First-principles data

Co3PdSb12 [R-3, #148] | DFT-r2SCAN | orbital-resolved DOS at E_F for Co 3d (eV⁻¹ per Co atom): 0.53 | orbital-resolved DOS at E_F for Pd 4d (eV⁻¹ per Pd atom): 0.26 | orbital-resolved DOS at E_F for Sb 5s (eV⁻¹ per Sb atom): 0.054 | orbital-resolved DOS at E_F for Sb 5p (eV⁻¹ per Sb atom): 0.14
TiNb2AlC3 [R3m, #160] | MACE-MPA-0 (machine-learned potential) (remark: without LO-TO splitting) | highest-frequency Γ mode without LO–TO splitting: 593 1/cm
SrCuGa2Al [I-4m2] | DFT-r2SCAN | bare plasma frequency ω_pl: 5.45 eV | square root of the mean-square Fermi velocity: 8.43 ×10⁵ m/s | figure of merit ρ_0λ: 14.1 ×10⁻¹⁶ Ω m² | smallest intraband plasma frequency: 5.31 eV | largest intraband plasma frequency: 5.73 eV | ρλ along the most favorable axis: 13.5 ×10⁻¹⁶ Ω m²
Ba3W2O9 [R-3c, #167] | G0W0 with the Bethe-Salpeter equation (from r²SCAN) | calculated optical energy gap from BSE on top of G0W0: 4.35 eV | lowest zero-momentum exciton energy E_X (G0W0/BSE): 4.40 eV | calculated E_b of the optical-gap exciton: 1.29 eV
tellurium tetrafluoride [P212121, #19] | GW (G0W0@r²SCAN) | calculated minimum direct energy gap: 7.64 eV | Z_VBM: 0.81 | spectral weight of the quasiparticle peak at the CBM: 0.84 | calculated E_g (with SOC): 7.48 eV | calculated minimum direct band gap with spin-orbit coupling: 7.48 eV
B6P2AsSb3 [P3m1] | MS1 | directional harmonic mean hole mass ⟨1/m_h*⟩⁻¹: 0.315 mₑ
HgCd2Se2S [Cmc21, #36], sulfur-site fluorine (F_S), at the chemical potential limit most favorable to the defect | r²SCAN+rVV10 with HSE06 band edges (remark: further charges may be stable) | E_f(q = +1, E_F = E_VBM): -0.05 eV | E_f(q = -1, E_F = E_VBM): 2.26 eV
NaSeO4 [P-1, #2] | DFT-PBEsol (remark: without LO-TO splitting) | highest-frequency Γ mode without LO–TO splitting: 932 1/cm